YSH in P6̄m2 by DFT-r2SCAN => unit cell volume 45.49 Å³, number of formula units Z 1
K₃B₆O₁₀Br in R3m by r2SCAN+rVV10 => cell volume V (hexagonal axes, 60 atoms) 771.0 Å³
Ir₅Rh₃ in P4/mmm by HISS => unit cell volume 109.2 Å³, number of formula units Z 1
Rb₃Mg₃H₂Br₇ in Cmcm by r2SCAN+rVV10 => unit-cell volume 1704 Å³, number of atoms in the cell 60, volume per atom 28.40 Å³
InGaSe₂ in P6̄m2 by optB88-vdW => volume of the conventional unit cell 226.3 Å³, number of formula units Z 2
Cd₃ZnTe₂Se₂ in Cmm2 by Stillinger-Weber (force field) => volume of the conventional unit cell 469.3 Å³, number of formula units Z 2
CaC2O4 in Pmna by DFT-r2SCAN => conventional cell volume (Z = 4) 437.1 Å³
cubic perovskite yttrium orthoaluminate by DFT (LDA) => volume of the conventional unit cell (5 atoms) 48.54 Å³
Lu₃O₄F in R3̄m by DFT-HSE06 => cell volume V (hexagonal axes, 24 atoms) 319.4 Å³
TiO2 in Fd-3m by DFT-PBE => conventional cell volume (Z = 8) 595.3 Å³
Sc₄SiGe₃O₁₄ in R3̄m by DFT-r2SCAN => volume of the unit cell (hexagonal axes) 652.5 Å³, number of formula units Z 3
NbMoS₄ in Cm by PBE+D3(BJ) => volume of the conventional unit cell 211.5 Å³, number of atoms in the cell 12, volume per atom 17.62 Å³
SrZn₂Ga₅ in Immm by DFT-r2SCAN => unit-cell volume (Z = 2) 310.2 Å³
Ca4Cl3FAt4 in I-42m by PET-MAD-S 1.6+D3(BJ) (machine-learned potential) (remark: doubtful: it relaxed to a cell whose proportions differ from the given one's by over 8%) => unit cell volume (24 atoms) 715.4 Å³
SrCaSb₄ in P1̄ by vdW-DF-cx => unit cell volume 358.2 Å³, number of formula units Z 2
CoPtPd2 in Pmm2 by DFT-r2SCAN => unit-cell volume (4 atoms) 56.86 Å³
rhombohedral lanthanum aluminate by DFT-r2SCAN => cell volume (hexagonal axes) 326.4 Å³, number of atoms in the cell 30, volume per atom 10.88 Å³
Cs₂Li₄Br₅Cl in I4̄2m by DFT-r2SCAN => cell volume (Z = 2) 699.9 Å³
Mo₂WS₉ in P3̄m1 by DFT-PBEsol => unit cell volume 298.5 Å³, number of atoms in the cell 12
YPd₂Zn in Pmma by SevenNet-0 (machine-learned potential) => conventional cell volume (Z = 2) 152.7 Å³
SnGe3 in P-4m2 by DFT (LDA) => volume of the conventional unit cell 102.3 Å³, number of formula units Z 1
Na₂CdSiS₃Te in Cm by DFT-r2SCAN => conventional cell volume 404.8 Å³, number of formula units Z 2, volume per atom 25.30 Å³
P₂Te₃ in R3̄m by HSE06+D3 => unit-cell volume (hexagonal axes, Z = 3) 356.1 Å³
ZnSO₄ (zinc sulfate) in F4̄3m by DFT-r2SCAN => unit-cell volume 472.6 Å³, number of formula units Z 4, volume per atom 19.69 Å³
Ta₄GeC₃ in P4̄3m by MACE-MPA-0 (machine-learned potential) => volume of the conventional unit cell 130.6 Å³, number of formula units Z 1, volume per atom 16.33 Å³
HfZr₂N₄ in Pnma by r2SCANh => unit cell volume 333.8 Å³, number of formula units Z 4
HfZr₅Ga₃O₃ in Cm by MACE-MPA-0 (machine-learned potential) (remark: doubtful: it relaxed to a cell whose proportions differ from the given one's by over 8%) => unit cell volume 391.6 Å³, number of atoms in the cell 24
(NH₄)₂Fe(C₂O₄)Cl₃·2H₂O in P2₁/m by r2SCAN+U+rVV10 => unit-cell volume 585.0 Å³, number of formula units Z 2
Pt (platinum) in Fm3̄m by DFT-PBE => volume of the unit cell 62.70 Å³, number of atoms in the cell 4
Os₄Sb₄Te₃S in P1 by PET-MAD-S 1.6 (machine-learned potential) => unit cell volume 260.1 Å³, number of formula units Z 1, volume per atom 21.67 Å³
CoPd₃Si₈ in Cmmm by r2SCAN+SOC => unit cell volume (24 atoms) 358.1 Å³, volume per atom 14.92 Å³
In2AlSbAs2 in Imm2 by PET-MAD-S 1.6 (machine-learned potential) => unit cell volume 343.5 Å³, number of atoms in the cell 12